DFT results

[DFT-PBEsol] NaAsNBr in R3m: cell volume V (hexagonal axes, Z = 3) = 203.7 Å³